Computed values

WMoRuRh (Pmmm) / r²SCAN / W 5d contribution to N(EF) in states per eV per W atom 0.58 / Mo 4d contribution to N(EF) in states per eV per Mo atom 0.74 / Ru 4d contribution to N(EF) in states per eV per Ru atom 0.71 / Rh 4d contribution to N(EF) in states per eV per Rh atom 0.44
NbAgF6 (Fm-3m, No. 225) / AFQMC on the volume (with the RPA's size correction) / V0 (AFQMC) 20.52 A^3/atom / AFQMC volume correction 0.1 %
HfCu2P2 (P-3m1) / r²SCAN / ωp 2.60 eV / Fermi velocity vF (rms) 6.30 ×10⁵ m/s / ρ·λ 47.2 ×10⁻¹⁶ Ω m² / ħω_p,min 2.43 eV / plasma frequency along the direction where it is highest 2.91 eV / ρλ along the most favorable axis 37.3 ×10⁻¹⁶ Ω m²
CuNiCoHf (Pmmm, No. 47) / r²SCAN / 3d orbital population per Cu atom (occupied states) 9.6 / centre of gravity of the occupied Cu 3d states with respect to the Fermi energy -4.05 eV
MgCaSi2O6 (C2/c, No. 15), aluminum-on-silicon substitution / r2SCAN with HSE06 band edges / zero-phonon line (ZPL) for electron capture at q = 0 4.82 eV
Au4RbSb12 (Im-3, No. 204) / r2SCAN+rVV10 / B0 67 GPa
Ba2NbMoN5 (Cmc21) / r²SCAN / E above hull 40 meV/atom / cohesive energy Ec 5.44 eV atom⁻¹ / density 5.87 g cm⁻³
FeSO4 (100) (Pmn2_1, No. 31), 11.9 Å film / GAM (remark: not the ground state) / largest local spin magnetic moment μ_spin 3.656 μ_B
Fr2MnPo2 (Ibam) / r2SCAN+rVV10 / E above hull 0.0 meV/atom / density 6.46 g cm⁻³ / DFT+SOC formation energy -0.801 eV atom⁻¹
SnMgF6 (Fm-3m, No. 225), at 8 GPa / r²SCAN / frequency of the lowest Γ-point optical mode (negative values denote imaginary frequencies) -114.6 cm⁻¹ / direction-averaged optical dielectric constant 1.898 / n_avg (long-wavelength limit, mean over directions) 1.378 / extraordinary minus ordinary refractive index 0.000
Ir6Sr4O19 (100) (I23, No. 197), outermost layer 2 O, subsurface IrO2 / r²SCAN / perpendicular relaxation of the outermost oxygen atoms away from the slab's central plane -0.10 Å
C16H12N4S2 (P-1) / r2SCAN+rVV10 / E above hull 179 meV/atom / cohesive energy Ec 5.21 eV atom⁻¹ / density 1.53 g cm⁻³
AgSc6Te2 (Pnma, No. 62) / r²SCAN / ⟨q_Bader⟩(Sc) 0.99 e / ⟨q_Bader⟩(Ag) -2.58 e / ⟨q_Bader⟩(Te) -1.68 e
ReSbO6 (P2_1/m, No. 11) / r2SCAN shifted to the HSE06 gap / n(0) 2.49 / ε_inf 6.21 / 589 nm refractive index 2.70 / long-wavelength refractive-index anisotropy 0.057 / optical birefringence at 589 nm 0.082 / constringence 8.7
TlIr5 (Cmmm, No. 65) / PET-OMat-S (machine-learned potential) / B0 247 GPa
UBaRbSe4 (I4mm, No. 107) / r2SCAN+rVV10 / E above hull 39 meV/atom / cohesive energy Ec 4.53 eV atom⁻¹ / density 5.34 g cm⁻³ / DFT+SOC formation energy -1.705 eV atom⁻¹
K2PdTe2 (Immm), interstitial H / the study of a defect (r2SCAN+rVV10, against HSE06's band edges) / defect formation enthalpy at mid-gap EF under the growth conditions most favourable to the defect 1.72 eV
Tl6I3ClF2 (C2/m, No. 12) / r2SCAN+rVV10 / E above hull 66 meV/atom / cohesive energy Ec 2.93 eV atom⁻¹ / density 7.36 g cm⁻³ / DFT+SOC formation energy -1.044 eV atom⁻¹
CdGd2O4 (Fd-3m, No. 227) / r²SCAN / B0 120 GPa
C16H20AuN4NaO4S6 (P-1) / r2SCAN+rVV10 / effective mass of holes at 12° to the b-axis 0.55 m_e / mh* at 9° from [10−1] 7.8 m_e
NbTiSe4 (P-3m1, No. 164) / rVV10 / elastic stiffness constant C33 50.16 GPa / elastic stiffness constant C44 14.27 GPa / Hill-averaged Poisson ratio 0.249
Cu7Ni5La (Imm2, No. 44) / r²SCAN / La 5d contribution to N(EF) in states per eV per La atom 0.33 / La 4f contribution to N(EF) in states per eV per La atom 0.058 / Ni 3d contribution to N(EF) in states per eV per Ni atom 0.91 / Cu 3d contribution to N(EF) in states per eV per Cu atom 0.12
Al3Pt12Sb (P4/mmm, No. 123) / r²SCAN / reflectance at a wavelength of 450 nm 61 % / reflectance at a wavelength of 550 nm 61 % / reflectance at a wavelength of 633 nm 62 % / reflectance at a wavelength of 650 nm 62 %
Rb3NbSe4 (I-43m) / r2SCAN+rVV10 / formation enthalpy -1.3 eV atom⁻¹